MoSSe/W<sub>0.25</sub>Mo<sub>0.75</sub>Te<sub>2</sub> bilayer / HSE06 with r2SCAN's spin-orbit shift / theoretical E<sub>g</sub>(W0.25Mo0.75Te2) 1.328 eV / theoretical E<sub>g</sub>(MoSSe) 1.938 eV
Mo0.75W0.25Se2 on PtSSe / HSE06 with r2SCAN's spin-orbit shift / theoretical E<sub>g</sub>(PtSSe) 2.11 eV / theoretical E<sub>g</sub>(Mo<sub>0.75</sub>W<sub>0.25</sub>Se<sub>2</sub>) 1.78 eV